Within r²SCAN, Ba3Ga5 (Cmcm) is found to have a number of 5p electrons per barium atom in filled states of 5.9, a barium 5p band centre (filled states only, Fermi level at zero) of -13.89 eV, a number of 4s electrons per gallium atom in filled states of 1.3, a gallium 4s band centre (filled states only, Fermi level at zero) of -5.86 eV, a number of 4p electrons per gallium atom in filled states of 2.5 and a gallium 4p band centre (filled states only, Fermi level at zero) of -2.11 eV.

NaZnSiO₃(OH) (P2₁2₁2₁, orthorhombic) was studied in r²SCAN, where its number of 3d electrons per zinc atom in filled states equals 9.9, its barycentre of the filled part of the Zn 3d band referenced to the valence band edge E_v equals -3.78 eV, its number of 1s electrons per hydrogen atom in filled states equals 0.4, its barycentre of the filled part of the H 1s band referenced to the valence band edge E_v equals -6.83 eV, its number of 3p electrons per silicon atom in filled states equals 0.9 and its barycentre of the filled part of the Si 3p band referenced to the valence band edge E_v equals -4.07 eV.

Within r²SCAN+rVV10, C₆H₂₀Cl₄N₄ (C2/m, monoclinic) is found to have a number of 2p electrons per carbon atom in filled states of 2.8, a barycentre of the filled part of the C 2p band referenced to the valence band edge E_v of -5.00 eV, a number of 1s electrons per hydrogen atom in filled states of 0.5, a barycentre of the filled part of the H 1s band referenced to the valence band edge E_v of -6.17 eV, a number of 2p electrons per nitrogen atom in filled states of 3.9 and a barycentre of the filled part of the N 2p band referenced to the valence band edge E_v of -7.35 eV.

Y3Al2Ge4 (P-1) was studied in r²SCAN, where its number of 4p electrons per germanium atom in filled states equals 3.0 and its germanium 4p band centre (filled states only, Fermi level at zero) equals -3.44 eV.